Ba₅PrCoHf₅O₁₈ (space group R3) was studied in the Bethe-Salpeter equation (on r²SCAN's bands), where its BSE-calculated electron–hole binding energy of the lowest-lying spin-singlet exciton equals 2.414 eV, its energy of the first non-dark singlet exciton relative to the lowest singlet equals 1870 meV and its singlet–triplet energy gap ΔEST equals 676.7 meV.
Within the Bethe-Salpeter equation (on r²SCAN's bands), CsHgSb (space group Cmcm) is found to have a BSE-calculated electron–hole binding energy of the lowest-lying spin-singlet exciton of 0.140 eV and an energy of the first non-dark singlet exciton relative to the lowest singlet of 0.000 meV.
LiDy₂TaO₆ (space group P2₁/c) (gap: G0W0) was studied in the Bethe-Salpeter equation (on r²SCAN's bands), where its BSE-calculated electron–hole binding energy of the lowest-lying spin-singlet exciton equals 1.177 eV, its energy offset ΔE of the lowest optically bright exciton from the lowest singlet state equals 132 meV, its energy of the first non-dark singlet exciton relative to the lowest singlet equals 132 meV, its total oscillator strength per unit volume of the lowest-energy bright exciton equals 0.42 per nm³, its oscillator strength of the first bright exciton along its strongest polarization direction equals 1.3 per nm³ and its singlet–triplet energy gap ΔEST equals 205.8 meV.